orthorhombic ScNb2Ru5B2 (Cmmm, orthorhombic) | r²SCAN | unscreened Drude plasma energy: 2.92 eV | smallest eigenvalue of the unscreened plasma frequency tensor: 2.27 eV | lowest volume plasmon energy Ep: 23.40 eV | solar absorptance αs (opaque): 46 % | luminous transmittance T_lum for a 10 nm thin film: 13 % | energy width ΔE of the hyperbolic window: 0.00 eV
TiWN2 (P3m1), (11-20) surface, 4.6 Å film | optB88-vdW (remark: doubtful: it includes the strain energy of another functional's geometry) | specific surface energy: 1.56 J/m²
monoclinic Dy4B6O15 (C2/c, monoclinic) | r²SCAN shifted to the HSE06 gap | refractive index at 589 nm for light polarized along b: 1.82 | n (λ = 589 nm, E at 17° to c): 1.84 | n(589 nm) at 23° from the a axis: 1.84
Mg5Ni2ZnSb2Te4 (R3m) | r²SCAN+rVV10 | shear modulus of elasticity: 32 GPa | Young's modulus: 83 GPa